DFT results

- C₁₀H₁₄Cl₄ (P2₁): r²SCAN+rVV10 mean electron effective mass 4.30 electron masses
- AlW3O8 (P-1): r²SCAN+U and PBEsol+U strongest infrared line 553 cm-1, strongest infrared line's intensity 1956 km/mol, total infrared intensity 14836 km/mol, highest polar longitudinal frequency 837 cm-1
- Sr2ZnF6 (P21/c): r²SCAN shifted to the HSE06 gap refractive index at long wavelengths 1.46, electronic permittivity 2.14, refractive index at 589 nm 1.47, birefringence at long wavelengths 0.017, birefringence at 589 nm 0.018, Abbe number 100
- BeGeAsP (I2₁2₁2₁), at 600 K: r2SCAN median free path (heat carriers) 160 nm, median speed (heat carriers) 3.2 km/s, median lifetime (heat carriers) 44 ps
- Ba2In2O5 (Pmm2): r2SCAN (remark: signs depend on the cell's orientation) piezoelectric strain coefficient (d15) 6.0 pC/N, piezoelectric strain coefficient (d24) -12.1 pC/N, piezoelectric strain coefficient (d31) 2.5 pC/N, piezoelectric strain coefficient (d32) -7.2 pC/N, piezoelectric strain coefficient (d33) 4.8 pC/N
- NbZn₁₃ (C2/m): r2SCAN permittivity at 633 nm (ε1) -2.7, permittivity at 633 nm (ε2) 33
- TiTa₂Si₆ (C222): r²SCAN+SOC calculated band gap 0.00 eV
- Sc2PdSn (P21/m): r2SCAN (remark: metallic, and in good metals electrons carry most of the heat) bulk over shear modulus 2.23, longitudinal sound speed 4.84 km/s, transverse sound speed 2.56 km/s, mean sound speed 2.86 km/s, Debye temperature 309 K, minimum lattice thermal conductivity 0.73 W/(m K)
- C₁₂H₂₀N₂O₆ (P1̄): r²SCAN+rVV10 shifted to the HSE06 gap onset of direct absorption at 1 per μm 6.23 eV, calculated onset above band gap 0.08 eV, onset of direct absorption at 10 per μm 6.36 eV, direct absorption at 589 nm 0.00 per μm, efficiency of an ideal solar cell 0.5 μm thick by direct absorption 0.0 %
- NbMoCo₆ (P6̄m2): r2SCAN nearest neighbours (Co–Co) 2.43 Å, nearest neighbours (Mo–Co) 2.55 Å, nearest neighbours (Nb–Co) 2.55 Å
- K2NiF4-type Ba₂ZrO₄: r²SCAN shifted to the HSE06 gap onset of direct absorption at 1 per μm 5.17 eV, calculated onset above band gap 0.57 eV, onset of direct absorption at 10 per μm 5.62 eV, direct absorption at 589 nm 0.00 per μm, efficiency of an ideal solar cell 0.5 μm thick by direct absorption 0.0 %
- chalcopyrite AgGaSe2 (I-42d): r2SCAN specific heat at 300 K 0.285 J/(g K)
- KAgO(101) deposited on ScAl₃N₄(010) [wurtzite (11-20)]: r²SCAN+rVV10 with HSE06 band edges valence offset (film less substrate) -0.229 eV, conduction offset (film less substrate) -2.31 eV
- VMo₂CoP₄ (P3̄m1): r2SCAN elastic constant (C11) 292 GPa, elastic constant (C12) 86.2 GPa, elastic constant (C13) 136 GPa, elastic constant (C33) 418 GPa, elastic constant (C44) 180 GPa, elastic constant (C14) 4.0 GPa
- Rh₃Al₃Si (R3̄m): PET-OMat-S (machine-learned potential) elastic constant C44 46.79 GPa, Poisson's ratio (Hill average) 0.361, longitudinal speed of sound in a polycrystal 6.015 km/s, transverse speed of sound in a polycrystal 2.809 km/s, elastic Debye temperature 383.6 K
- monoclinic HfZrO₄(001) [ferroelectric hafnia (100)] on BaSe(100): r²SCAN+rVV10 work of separation 0.88 J/m², shortest distance across 2.59 Å, interface dipole 1.82 eV